Computed values

MACE-MPA-0 (machine-learned potential) run on PdAgN2 (P63/mmc) finished: lowest ω_opt(Γ) (< 0 if imaginary) = 46.09 cm^-1
PBEsol run on titanium selenide TiSe (P63/mmc), uniaxial strain ∥ [0001]: -0.5% finished: lowest ω_opt(Γ) (< 0 if imaginary) = 176.1 cm^-1
r2SCAN run on antifluorite Li2Te, biaxial ε_∥ = -0.5%, (001) plane finished: lowest ω_opt(Γ) (< 0 if imaginary) = 254.1 cm^-1, average high-frequency dielectric constant = 4.568, n_avg (long-wavelength limit, mean over directions) = 2.137, refractive index difference n_e − n_o = 0.004
PBEsol run on Sr2NF (R-3m) finished: lowest ω_opt(Γ) (< 0 if imaginary) = 106.9 cm^-1, average high-frequency dielectric constant = 4.765, mean phonon thermal conductivity κ_ph at a temperature of 300 K = 2.233 W/m·K, lattice contribution to the thermal conductivity normal to the c axis at 300 K = 2.815 W/m·K, lattice thermal conductivity κ_L along c at 300 K = 1.068 W/m·K, average κ_L at 300 K (isotopically pure) = 2.235 W/m·K
r2SCAN run on Ti-Rh-Au compound TiRhAu (C2/c), in the TiRhCu lattice finished: lowest ω_opt(Γ) (< 0 if imaginary) = 85.70 cm^-1
EAM (force field) run on Pt-Cu compound Pt4Cu3 (R3) finished: lowest ω_opt(Γ) (< 0 if imaginary) = 88.25 cm^-1
PBEsol run on W4Ni3 (P6/mmm) finished: lowest ω_opt(Γ) (< 0 if imaginary) = 49.08 cm^-1
r2SCAN run on beryllium zinc selenide BeZn3Se4 (P-4m2) finished: lowest ω_opt(Γ) (< 0 if imaginary) = 64.12 cm^-1, average high-frequency dielectric constant = 6.177, n_avg (long-wavelength limit, mean over directions) = 2.485, refractive index difference n_e − n_o = 0.011
rVV10 run on vanadium selenide V3Se2 (I4/mmm) finished: lowest ω_opt(Γ) (< 0 if imaginary) = 63.32 cm^-1
PET-OMat-S (machine-learned potential) run on lutetium platinum silicide LuPt2Si2 (I4/mmm) finished: lowest ω_opt(Γ) (< 0 if imaginary) = 32.67 cm^-1
PBEsol run on R-Nb2O5 (C2/m), +2% [010] uniaxial strain, lateral dimensions fixed finished: lowest ω_opt(Γ) (< 0 if imaginary) = 118.3 cm^-1, average high-frequency dielectric constant = 5.294, n_avg (long-wavelength limit, mean over directions) = 2.301 [lab value: unstrained Nb2O5 (B, C2/c): refractive index = 2.64 (at 632.8 nm)]
GFN1-xTB (tight binding) run on Pb3ZnSeTe3 (Amm2) (remark: doubtful: it relaxed to a cell whose proportions differ from the given one's by over 8%) finished: lowest ω_opt(Γ) (< 0 if imaginary) = 39.37 cm^-1